With r²SCAN, we obtain for Cu2AgGeS4 (space group I-42m, no. 121) a resistivity times mean free path along worst axis of 25.2 ×10⁻¹⁶ Ω m².
Calculations on Sr3CoTaO7 (space group I4mm) with r2SCAN+U (remark: the magnetic order is undecided) yield a net moment of 0.0 μB per atom.
Calculations on TiTaO4 (space group Pc) with r2SCAN+U yield a mean electron mass of 2.00 electron masses.
Calculations on RuPt2Al4 (space group R-3m) with r²SCAN yield a nearest neighbours (Pt–Al) of 2.52 Å and a nearest neighbours (Ru–Al) of 2.60 Å.